Simulation summary

Mg(SH)Cl [#186] was studied in r2SCAN+rVV10, where its net moment per formula unit equals 0.00 μB.
Within r2SCAN+rVV10, KLaTe$_2$ [#140] is found to have a net moment per formula unit of 0.00 μB.
ZrReSi [#189] was studied in r²SCAN, where its net moment per formula unit equals 0.00 μB.
Within r²SCAN, Co$_3$Al$_3$Si$_4$ [#229] is found to have a net moment per formula unit of 0.00 μB.
Within r²SCAN, zinc tantalate [#44] is found to have a net moment per formula unit of 0.00 μB.
Within r²SCAN, GdSnO [P4/nmm] is found to have a net moment per formula unit of 0.00 μB.
Rb$_2$CuVO$_4$ [#11] was studied in r²SCAN, where its net moment per formula unit equals 0.00 μB.
Within r²SCAN, Fe$_9$Ni$_3$O$_{16}$ [#25] (remark: another spin order may be lower) is found to have a net moment per formula unit of 2.21 μB.
Within PBEsol, Mn$_4$PSbAs$_2$ [#8] (remark: another spin order may be lower) is found to have a net moment per formula unit of 6.08 μB.
Y2HfGe2 [P4/mbm] was studied in r²SCAN, where its net moment per formula unit equals 0.2 μB.
Within PBE, LiCo$_6$Ge$_2$Si$_2$P$_2$ [#191] is found to have a net moment per formula unit of 0.00 μB.
LiGdPd2S4 [P42/mmc] was studied in r²SCAN, where its net moment per formula unit equals 0.00 μB.
Within r²SCAN, NaFe4Sb12 [P4/mmm] is found to have a net moment per formula unit of 0.00 μB.
Ti$_5$Ta$_2$Nb$_2$ [#2] was studied in r²SCAN, where its net moment per formula unit equals 0.00 μB.
Within r2SCAN+rVV10, ZnAl$_2$GeSe$_6$ [#43] is found to have a net moment per formula unit of 0.00 μB.
Ti$_5$Ga$_2$Ge [#140] was studied in r²SCAN, where its net moment per formula unit equals 4.25 μB.
HfTi$_2$VO$_8$ [#8] was studied in PBE (remark: another spin order may be lower), where its net moment per formula unit equals 1.00 μB.
Within r²SCAN, RaAc$_3$ [#221] (remark: the magnetic order is undecided) is found to have a net moment per formula unit of 0.66 μB.
NbSi [Pnma] was studied in r²SCAN, where its net moment per formula unit equals 0.00 μB.
VZrS$_2$Te$_2$ [#187] was studied in HSE06 (remark: another spin order may be lower), where its net moment per formula unit equals 1.07 μB.
Within PBE+U, K$_2$V$_6$O$_{13}$ [#12] (remark: another spin order may be lower) is found to have a net moment per formula unit of 6.01 μB.
Within LDA, ReAg$_2$Cl$_6$ [#148] is found to have a net moment per formula unit of 0.00 μB.
CuNOF$_4$ [#9] was studied in r2SCAN+rVV10, where its net moment per formula unit equals 0.00 μB.
Sr3IrO6 [P1] was studied in r²SCAN, where its net moment per formula unit equals 0.00 μB.
Cu6CrO8 [Fm-3m] was studied in r2SCAN+U, where its net moment per formula unit equals 0.00 μB.
ScIr$_3$B [#221] was studied in r²SCAN, where its net moment per formula unit equals 0.00 μB.
CsSnICl$_2$ [#26] was studied in r2SCAN+rVV10, where its net moment per formula unit equals 0.00 μB.
Within r²SCAN, MoS4 [R-3] is found to have a net moment per formula unit of 0.00 μB.
Within r2SCAN+rVV10, Sr2YTaO6 [P21/c] is found to have a net moment per formula unit of 0.00 μB.
Li$_2$MnF$_5$ [#15] was studied in r2SCAN+rVV10, where its net moment per formula unit equals 0.00 μB.
MgCoPt$_6$O$_{12}$ [#47] was studied in r2SCAN+U, where its net moment per formula unit equals 0.00 μB.
spinel cobalt(II) chromite was studied in PBEsol, where its net moment per formula unit equals 3.00 μB.